1. NaCaHCl2 (P4/nmm): r2SCAN meta-GGA VB1–VB2 splitting 0.44 eV
2. SrAl2GeO6 (C2/c), temp. 600 K: r2SCAN meta-GGA frequency ω at which the normalized cumulative κL of 100 nm grains reaches 50% 105 cm⁻¹, frequency ω at which the normalized cumulative κL of 100 nm grains reaches 90% 507 cm⁻¹
3. Mg8S3Se4Te (P4/mmm): DFT-LDA calculated band gap Eg 1.3 eV
4. SrHfSi3O9 (P-6c2), La substituting for Sr: r²SCAN with HSE06 band edges no. of unpaired e⁻ (charge +1) 0.00, no. of unpaired e⁻ (charge 0) 1